Compound	Symmetry	System	Functional	Remark	Result
rhombohedral ZnNi$_{2}$PdY$_{4}$	R$\bar{3}$m	-	r²SCAN+rVV10	-	volume 20.3 A^3/atom
amorphous Si0.7Ta0.3O2.15 on GaN	-	-	r²SCAN with hybrid band edges	a learned potential made the glass	valence band offset (GaN relative to Si$_{0.7}$Ta$_{0.3}$O$_{2.15}$) 2.281 eV
trigonal Al$_{2}$Pt$_{2}$LaZn	P$\bar{3}$m1	-	DFT-HSE06	-	bulk elastic modulus 111 GPa
rhombohedral SnInNi$_{3}$Se$_{2}$	R$\bar{3}$m	-	DFT-r2SCAN	-	ρλ along the worst axis 31.2 ×10⁻¹⁶ Ω m²
La4In2O	I4/mmm	-	r²SCAN, for the best-conducting or the mean polarisation	above a zero of ε1 at 0.17 eV that is too damped to count	E$_{pl}$ of the lowest plasmon mode (best-conducting or average polarization) 10.87 eV
rhombohedral HfTl$_{4}$Te$_{4}$	R$\bar{3}$	-	r²SCAN+rVV10	-	shear modulus G 11 GPa; elastic modulus (E) 30 GPa
orthorhombic Ba$_{2}$SbTeSe$_{5}$	Cmc2$_{1}$	(010) surface plane, outermost layer Se, subsurface Te and Se	r²SCAN+rVV10	-	γ$_{surf}$ 0.37 J m-2
cubic AgTeF$_{6}$	Fm$\bar{3}$m	+2.4% biaxial strain in the (111) plane, other dimensions held	DFT-PBEsol	-	lowest zone-centre optic mode frequency (negative when imaginary) 59.55 1/cm
monoclinic Bi$_{3}$In$_{2}$Au$_{4}$	C2/m	-	r²SCAN+rVV10	-	L* value 87; CIELAB red-green coordinate a* 0.00; CIELAB yellow-blue coordinate b* 1; chroma C* 2
tetragonal Ga$_{2}$Fe$_{6}$C	P4/mmm	-	DFT-r2SCAN	-	L* value 76; CIELAB red-green coordinate a* 2; CIELAB yellow-blue coordinate b* 3; chroma C* 4
monoclinic Ni$_{4}$Ge$_{3}$Si	P2$_{1}$/m	(011) surface plane, no spin	DFT-r2SCAN	-	γ$_{surf}$ 1.58 J m-2
rhombohedral CdMgBr$_{4}$	R$\bar{3}$m	-	r²SCAN+rVV10	-	formation energy -1.37 eV/atom